DFT results

According to r²SCAN, CaPd2O5 (Pbam) has a net magnetic moment of 0.00 μB/atom.